Crystal & Symmetry & Method & Result \\
\hline
tetragonal Fe4 Ni1 Rh5 & P4/mmm & r2SCAN meta-GGA & energy above the hull (EAH) 11 meV/atom; energy of cohesion 5.23 eV per atom; electronic density of states at the Fermi level N(E$_{F}$) 0.49 per eV per atom; band-structure Sommerfeld coefficient γ$_{band}$ 11.6 mJ/(mol K²); calculated density 9.98 g/cm^3 \\
AgAl2Se4 & I-4 & r²SCAN+rVV10 & energy above the hull (EAH) 96 meV/atom; energy of cohesion 3.73 eV per atom; electronic density of states at the Fermi level N(E$_{F}$) 0.52 per eV per atom; band-structure Sommerfeld coefficient γ$_{band}$ 8.54 mJ/(mol K²); calculated density 4.53 g/cm^3 \\
orthorhombic La1 Ni2 Sc1 Si4 & Amm2 & r2SCAN meta-GGA & energy above the hull (EAH) 34 meV/atom; energy of cohesion 5.26 eV per atom; electronic density of states at the Fermi level N(E$_{F}$) 0.36 per eV per atom; band-structure Sommerfeld coefficient γ$_{band}$ 6.88 mJ/(mol K²); calculated density 5.24 g/cm^3 \\
CaPdBi2 & P4/nmm & r²SCAN+rVV10 & energy above the hull (EAH) 23 meV/atom; energy of cohesion 3.55 eV per atom; electronic density of states at the Fermi level N(E$_{F}$) 0.43 per eV per atom; band-structure Sommerfeld coefficient γ$_{band}$ 4.04 mJ/(mol K²); calculated density 9.11 g/cm^3; ΔH$_{f}$ (incl. SOC) -0.593 eV per atom \\
orthorhombic Ca1 La2 Si4 Zn4 & Immm & r2SCAN meta-GGA & energy above the hull (EAH) 19 meV/atom; energy of cohesion 3.70 eV per atom; electronic density of states at the Fermi level N(E$_{F}$) 0.42 per eV per atom; band-structure Sommerfeld coefficient γ$_{band}$ 10.8 mJ/(mol K²); calculated density 5.17 g/cm^3 \\
orthorhombic Ni1 Sr3 & Pnma & r2SCAN meta-GGA & energy above the hull (EAH) 107 meV/atom; energy of cohesion 2.42 eV per atom; electronic density of states at the Fermi level N(E$_{F}$) 0.62 per eV per atom; band-structure Sommerfeld coefficient γ$_{band}$ 5.80 mJ/(mol K²); calculated density 3.49 g/cm^3 \\
tetragonal Mg5 Pd4 Zn4 & I4/m & r2SCAN meta-GGA & energy above the hull (EAH) 72 meV/atom; energy of cohesion 2.84 eV per atom; electronic density of states at the Fermi level N(E$_{F}$) 0.29 per eV per atom; band-structure Sommerfeld coefficient γ$_{band}$ 9.0 mJ/(mol K²); calculated density 6.19 g/cm^3 \\
orthorhombic Al1 Ga2 Y1 & Cmcm & r2SCAN meta-GGA & energy above the hull (EAH) 77 meV/atom; energy of cohesion 3.85 eV per atom; electronic density of states at the Fermi level N(E$_{F}$) 0.22 per eV per atom; band-structure Sommerfeld coefficient γ$_{band}$ 2.08 mJ/(mol K²); calculated density 5.50 g/cm^3 \\